First-principles data

r²SCAN gives Sc8As3P3S in R-3m an avg. Im ε_inter for λ from 800 to 2500 nm of 19. r2SCAN+rVV10 predicts that Zr2Te3 in R-3 has an avg. Im ε_inter for λ from 800 to 2500 nm of 19.